First-principles data

| crystal | space group | theory | unit cell volume [Å³] | number of formula units Z |
|---|---|---|---|---|
| NiRhAs | P4/nmm | r2SCAN meta-GGA | 78.48 | 2 |